| formula | space group | functional | result |
|---|---|---|---|
| Cs2TlPbBr6 | P21/c | r2SCAN+rVV10 | Pb–Br nearest-neighbor distance 2.93 Å; Tl–Br nearest-neighbor distance 2.94 Å; Cs–Br nearest-neighbor distance 3.66 Å |
| CuLi3B3O7 | P-1 | r2SCAN+U | B–O nearest-neighbor distance 1.34 Å; Cu–O nearest-neighbor distance 1.92 Å; Li–O nearest-neighbor distance 1.94 Å |
| RuSnMnO6 | P42nm | r2SCAN+U | Mn–O nearest-neighbor distance 1.90 Å; Ru–O nearest-neighbor distance 1.97 Å; Sn–O nearest-neighbor distance 2.04 Å |
| Pt2Pd4Nb | P1 | r²SCAN | Nb–Pd nearest-neighbor distance 2.64 Å; Nb–Pt nearest-neighbor distance 2.66 Å; Pd–Pd nearest-neighbor distance 2.68 Å |